IrZn8 [I4/mmm] by r²SCAN => ΔE_hull 82 meV/atom, cohesive energy 2.19 eV per atom, total density of states (TDOS) at EF 0.25 per eV per atom, Sommerfeld parameter γ from the bare DOS at EF 5.40 mJ/(mol K²), volumetric mass density 9.54 g/cm3, ΔHf (incl. SOC) -0.086 eV per atom